1. rhombohedral TiVS3 (space group R-3): r2SCAN meta-GGA average spin moment ms per V site including the moments it induces 2.47 Bohr magnetons